First-principles data

tetragonal CoGaGe (space group #129) ((001) plane strained biaxially by -2.4%) was studied in MACE-MPA-0 (machine-learned potential), where its mean atomic volume equals 13.9 Å³ per atom.

a (1 0 0)-oriented cubic Co₄ZnZr surface (space group #216) (terminated by 2 Co, with Zr beneath and, on the other side, Zn-terminated, with 2 Co beneath) was studied in r²SCAN, where its mean surface energy γ equals 2.26 J m⁻² and its half the trace of the mean surface stress tensor (tensile positive) equals 2.7 N/m.